First-principles data

VTeS [R-3m] was studied in r2SCAN+rVV10, where its energy above hull equals 151 meV/atom, its cohesive energy equals 4.26 eV/atom, its states at Fermi level equals 0.33 per eV per atom, its unenhanced Sommerfeld coefficient equals 2.31 mJ/(mol K²), its density equals 5.22 g/cm³ and its formation energy with spin-orbit coupling equals -0.756 eV/atom.
Within r2SCAN meta-GGA, BaMg3Pd2 [Cmcm] is found to have an energy above hull of 56 meV/atom, a cohesive energy of 3.03 eV/atom, a states at Fermi level of 0.57 per eV per atom, an unenhanced Sommerfeld coefficient of 8.04 mJ/(mol K²) and a density of 5.00 g/cm³.
Within r2SCAN+U, MnO12P3V2 [C2/c] is found to have an energy above hull of 4 meV/atom, a states at Fermi level of 0.16 per eV per atom, an unenhanced Sommerfeld coefficient of 6.8 mJ/(mol K²) and a density of 3.35 g/cm³.
Pt2FeGa [P4/mmm] was studied in r2SCAN meta-GGA, where its energy above hull equals 69 meV/atom, its cohesive energy equals 5.17 eV/atom, its states at Fermi level equals 0.49 per eV per atom, its unenhanced Sommerfeld coefficient equals 4.60 mJ/(mol K²), its density equals 14.98 g/cm³ and its formation energy with spin-orbit coupling equals -0.432 eV/atom.
Within r2SCAN meta-GGA, FeIr6V [P4/mmm] is found to have an energy above hull of 10 meV/atom, a cohesive energy of 6.83 eV/atom, a states at Fermi level of 0.86 per eV per atom, an unenhanced Sommerfeld coefficient of 16.24 mJ/(mol K²), a density of 18.93 g/cm³ and a formation energy with spin-orbit coupling of -0.327 eV/atom.
Ba2Ga3Pt2Sn [Cm] was studied in r2SCAN meta-GGA, where its energy above hull equals 39 meV/atom, its cohesive energy equals 4.19 eV/atom, its states at Fermi level equals 0.50 per eV per atom, its unenhanced Sommerfeld coefficient equals 9.52 mJ/(mol K²), its density equals 8.33 g/cm³ and its formation energy with spin-orbit coupling equals -0.780 eV/atom.
Within r2SCAN meta-GGA, ordered Ta2.5Nb2.5Mo [C2/m] is found to have an energy above hull of 31 meV/atom, a cohesive energy of 6.98 eV/atom, a states at Fermi level of 1.12 per eV per atom, an unenhanced Sommerfeld coefficient of 15.78 mJ/(mol K²), a density of 12.3 g/cm³ and a formation energy with spin-orbit coupling of -0.054 eV/atom.
nickel(III) oxide (Ni2O3) [Ia-3] was studied in r2SCAN+U, where its energy above hull equals 81 meV/atom, its states at Fermi level equals 0.28 per eV per atom, its unenhanced Sommerfeld coefficient equals 3.25 mJ/(mol K²) and its density equals 5.81 g/cm³. In the lab, Ni2O3 (phase not stated) shows a density of 4.83 g/cm³.